FeCo$_{2}$Ni$_{5}$ intermetallic [Cmmm]; MEAM (force field); transverse elastic wave velocity in the polycrystal: 3.188 km/s; Debye temperature Θ$_{D}$ from the average sound velocity: 475.1 K
Na2S5 [C2/m]; DFT (PBEsol); transverse elastic wave velocity in the polycrystal: 2.111 km/s; Debye temperature Θ$_{D}$ from the average sound velocity: 259.0 K
AlBeInSeTe$_{3}$ [P1]; DFT (PBEsol); transverse elastic wave velocity in the polycrystal: 2.024 km/s; Debye temperature Θ$_{D}$ from the average sound velocity: 219.6 K
Mg2Sn2P3As [C2]; SOGGA; transverse elastic wave velocity in the polycrystal: 2.528 km/s; Debye temperature Θ$_{D}$ from the average sound velocity: 287.5 K